{"compound": "ordered Hf₀.₅Ti₀.₅CoIrZn", "space_group": "No. 115", "method": "DFT (r2SCAN)", "volume of the conventional unit cell [Å³]": 111.9, "number of atoms in the cell": 8, "volume per atom [Å³]": 13.99}
{"compound": "TiPtSi", "space_group": "No. 62", "method": "PET-OMAD-S (machine-learned potential)", "cell volume [Å³]": 174.4, "number of atoms in the cell": 12}
{"compound": "Zn2SSe", "space_group": "P-4m2", "method": "SevenNet-0 (machine-learned potential)", "cell volume V (4 atoms) [Å³]": 87.54}
{"compound": "delta-AlO(OH)", "space_group": "No. 31", "method": "HSEsol", "conventional cell volume [Å³]": 55.04, "number of atoms in the cell": 8, "volume per atom [Å³]": 6.880}